Calculated properties

Crystal  Space group  Case  Theory  Remark  Result  expt.
K2NaInSb2 (potassium sodium indium antimonide)  No. 64  -  HSE06  -  calculated least direct gap 1.27 eV; calculated band gap with spin-orbit coupling 1.09 eV; calculated least direct gap with spin-orbit coupling 1.09 eV  -
CdSnAsP  Cc  -  GW (G0W0 from r2SCAN)  -  calculated least direct gap 0.64 eV; quasiparticle weight at valence top 0.73; quasiparticle weight at conduction bottom 0.75; calculated band gap with spin-orbit coupling 0.61 eV; calculated least direct gap with spin-orbit coupling 0.61 eV  -
zincochromite (zinc chromite)  -  -  HSE06  -  calculated least direct gap 4.59 eV  -
Sr3MnFeO7 (strontium manganese iron oxide)  No. 107  -  HSE06  -  calculated least direct gap 0.79 eV  -
C17H16N2O5  No. 9  -  HSE06  -  calculated least direct gap 2.49 eV; calculated band gap with spin-orbit coupling 2.49 eV  -
K2Pa2NpSe6  C2/m  -  HSE06  -  calculated least direct gap 0.37 eV  -
Cs2Pb2USe6 (cesium lead uranium selenide)  No. 12  -  r2SCAN+rVV10  -  calculated least direct gap 0.86 eV; calculated band gap with spin-orbit coupling 0.67 eV  -
BaOsF6 (barium osmium fluoride)  No. 148  -  HSE06  -  calculated least direct gap 2.30 eV  -
Ca2H3Br  P-3m1  -  HSE06  -  calculated least direct gap 2.84 eV; calculated band gap with spin-orbit coupling 2.54 eV  -
Cu3PdCl8 (copper palladium chloride)  No. 12  -  HSE06  -  calculated least direct gap 2.36 eV  -
C8H5BrN4  No. 14  -  HSE06  -  calculated least direct gap 3.97 eV; calculated band gap with spin-orbit coupling 3.97 eV  -
C40H26Br2  C2  -  HSE06  -  calculated least direct gap 3.17 eV; calculated band gap with spin-orbit coupling 3.05 eV  -
HgRa3Ge2O8  No. 164  -  r²SCAN  -  calculated least direct gap 2.48 eV; calculated band gap with spin-orbit coupling 2.24 eV  -
TlSe-type thallium indium diselenide  -  -  HSE06  -  calculated least direct gap 1.11 eV; calculated band gap with spin-orbit coupling 0.90 eV  smallest direct gap = 1.36 eV (TlSe type, single crystal, forbidden direct transition, extrapolated to zero pressure, optical absorption), band gap = 1.1 eV
C12H10N6  No. 2  -  HSE06  -  calculated least direct gap 2.92 eV; calculated band gap with spin-orbit coupling 2.82 eV  -
Na2CdGe2Se6  Cc  on the r2SCAN+rVV10 structure  PBE0  -  calculated least direct gap 3.11 eV  -
PNF2  Cmc21  -  HSE06  -  calculated least direct gap 7.66 eV; calculated band gap with spin-orbit coupling 7.66 eV  -
Cs3TlF6 (cesium thallium fluoride)  No. 139  -  HSE06  -  calculated least direct gap 5.91 eV; calculated band gap with spin-orbit coupling 5.10 eV; calculated least direct gap with spin-orbit coupling 5.88 eV  -
SmMg2H7 (samarium magnesium hydride)  No. 92  -  r²SCAN  4f levels left out  calculated least direct gap 3.12 eV  -
Li2AgPbF8 (lithium silver lead fluoride)  No. 65  -  HSE06  -  calculated least direct gap 3.08 eV; calculated band gap with spin-orbit coupling 3.03 eV  -
Li5BrO6  No. 12  -  HSE06  -  calculated least direct gap 3.68 eV; calculated band gap with spin-orbit coupling 3.39 eV  -
Cs3LaY2S6  C2/m  -  HSE06  -  calculated least direct gap 3.40 eV; calculated band gap with spin-orbit coupling 3.12 eV  -
KSi2P3  C2/c  on the r2SCAN structure  PBE0  -  calculated least direct gap 2.46 eV  -
MnGeS3  P21/c  -  HSE06  -  calculated least direct gap 3.07 eV  -